formula; space group; method; result
tetragonal Sr2Pd4GaGe3; P-4m2; r²SCAN; "shear modulus G 30.1 GPa; elastic modulus 81.3 GPa; Poisson's ratio σ 0.35; ρ 7.47 g/cm^3; bulk modulus 91.6 GPa; universal anisotropy index A^U 0.83"
orthorhombic Zn(H2PO2)2; Pmma; r2SCAN+rVV10; "shear modulus G 13.2 GPa; elastic modulus 34.9 GPa; Poisson's ratio σ 0.33; ρ 2.63 g/cm^3; bulk modulus 30.4 GPa; universal anisotropy index A^U 4.5"
tetragonal Hg(CN)2; I-42d; r2SCAN+rVV10; "shear modulus G 5 GPa; elastic modulus 13 GPa"
Cs2Zr10Se15; P321; r²SCAN; "shear modulus G 21 GPa; elastic modulus 55 GPa"
OsSbS; P21/c; r2SCAN+rVV10; "shear modulus G 110 GPa; elastic modulus 271 GPa"
cubic MnFeCoAl; F-43m; r²SCAN; "shear modulus G 111 GPa; elastic modulus 258 GPa; Poisson's ratio σ 0.16; ρ 6.84 g/cm^3; bulk modulus 128 GPa; universal anisotropy index A^U 0.56"
tetragonal YNi2Ga2B; P4/mmm; r²SCAN; "shear modulus G 78.2 GPa; elastic modulus 197 GPa; Poisson's ratio σ 0.26; ρ 7.00 g/cm^3; bulk modulus 137 GPa; universal anisotropy index A^U 0.35"
rhombohedral Li2Nb5C3; R-3m; r2SCAN+rVV10; "shear modulus G 34 GPa; elastic modulus 90 GPa"
NaHf2N3; P-3m1; r²SCAN; "shear modulus G 95 GPa; elastic modulus 234 GPa"
tetragonal Pd4Pt4Ga; I4/mmm; r²SCAN; "shear modulus G 53 GPa; elastic modulus 147 GPa"
tetragonal MgBeSe2; I-42d; r2SCAN+rVV10; "shear modulus G 30 GPa; elastic modulus 77 GPa"
cubic Co3NiSi8; Pm-3m; r²SCAN; "shear modulus G 86.0 GPa; elastic modulus 225 GPa; Poisson's ratio σ 0.31; ρ 5.06 g/cm^3; bulk modulus 195 GPa; universal anisotropy index A^U 0.64"
ZrCo4Rh5; P4/m; r²SCAN; "shear modulus G 84 GPa; elastic modulus 223 GPa"
tetragonal Ta3Fe2Ru; P4/mmm; r²SCAN; "shear modulus G 87.6 GPa; elastic modulus 233 GPa; Poisson's ratio σ 0.33; ρ 14.1 g/cm^3; bulk modulus 232 GPa; universal anisotropy index A^U 0.08"
tetragonal Zn2PdO3; P-4m2; r²SCAN; "shear modulus G 36 GPa; elastic modulus 100 GPa"
VFeCo4Ga2; R-3m; r²SCAN; "shear modulus G 102 GPa; elastic modulus 261 GPa; Poisson's ratio σ 0.28; ρ 8.58 g/cm^3; bulk modulus 196 GPa; universal anisotropy index A^U 1.1"
rhombohedral Y4N3; R-3m; r2SCAN+rVV10; "shear modulus G 65 GPa; elastic modulus 164 GPa"
orthorhombic MoOF2; Immm; r2SCAN+U+rVV10; "shear modulus G 44.3 GPa; elastic modulus 112 GPa; Poisson's ratio σ 0.27; ρ 4.81 g/cm^3; bulk modulus 45.9 GPa; universal anisotropy index A^U 19"
rhombohedral (H3O)I; R3m; r2SCAN+rVV10; "shear modulus G 5 GPa; elastic modulus 14 GPa"
tetragonal TiNi5Si; P4/mmm; r²SCAN; "shear modulus G 88.0 GPa; elastic modulus 230 GPa; Poisson's ratio σ 0.31; ρ 7.48 g/cm^3; bulk modulus 201 GPa; universal anisotropy index A^U 0.28"
hexagonal CaPdTe; P63/mmc; r²SCAN; "shear modulus G 21.8 GPa; elastic modulus 58.8 GPa; Poisson's ratio σ 0.35; ρ 6.29 g/cm^3; bulk modulus 56.9 GPa; universal anisotropy index A^U 0.97"
Cd(HF2)2; Fddd; r2SCAN+rVV10; "shear modulus G 22 GPa; elastic modulus 60 GPa"
tetragonal ScRh4Ge6; I-42m; r²SCAN; "shear modulus G 60.3 GPa; elastic modulus 160 GPa; Poisson's ratio σ 0.32; ρ 7.88 g/cm^3; bulk modulus 150 GPa; universal anisotropy index A^U 0.53"
tetragonal Zr3Te2; I4/mmm; r2SCAN+rVV10; "shear modulus G 38 GPa; elastic modulus 92 GPa"
LaFeCoB2; I-4m2; r²SCAN; "shear modulus G 76.9 GPa; elastic modulus 195 GPa; Poisson's ratio σ 0.27; ρ 6.83 g/cm^3; bulk modulus 138 GPa; universal anisotropy index A^U 0.99"
orthorhombic Ba4AsS2; Cmcm; r²SCAN; "shear modulus G 18 GPa; elastic modulus 45 GPa"
Ir2Cu2AgZn4Al; R-3m; r2SCAN+rVV10; "shear modulus G 55.9 GPa; elastic modulus 151 GPa"
orthorhombic V2CoGa; Immm; r²SCAN; "shear modulus G 76.6 GPa; elastic modulus 200 GPa; Poisson's ratio σ 0.31; ρ 7.50 g/cm^3; bulk modulus 172 GPa; universal anisotropy index A^U 3.3"
Lu2MnSe4 spinel; -; r²SCAN; "shear modulus G 23 GPa; elastic modulus 61 GPa"
LaPtSb; P63/mmc; r2SCAN+rVV10; "shear modulus G 34.2 GPa; elastic modulus 92.1 GPa; Poisson's ratio σ 0.34; ρ 10 g/cm^3; bulk modulus 92.7 GPa; universal anisotropy index A^U 0.48"
cubic MgHfAu2; Fm-3m; r²SCAN; "shear modulus G 37.6 GPa; elastic modulus 103 GPa; Poisson's ratio σ 0.37; ρ 13.5 g/cm^3; bulk modulus 135 GPa; universal anisotropy index A^U 1.1"
tetragonal La2Rh4InSn3; P-4m2; r²SCAN; "shear modulus G 26.1 GPa; elastic modulus 73.0 GPa; Poisson's ratio σ 0.40; ρ 8.82 g/cm^3; bulk modulus 117 GPa; universal anisotropy index A^U 0.10"